First-principles data

Formula; Symmetry; Functional; Average volume per atom [Å^3/atom]
BiZnO2Cl; P21/m, monoclinic; r²SCAN+rVV10; 17.7